crystal; symmetry; case; functional; lowest q = 0 optical phonon frequency ν_opt (minus sign if imaginary) [cm-1]
B₃N₂P; I4̄m2; +0.75% biaxial strain in the (110) plane; r2SCAN; 366.0
rhombohedral graphite (C); -; -1% uniaxial strain along [11-20]; rVV10; 859.6
ordered Cd₀.₂Zn₀.₈Se₀.₈Te₀.₂; Imm2; at 1.5 GPa; HSE06; 36.14
Zr₃S₂Se₄; P3̄m1; -; rVV10; 21.63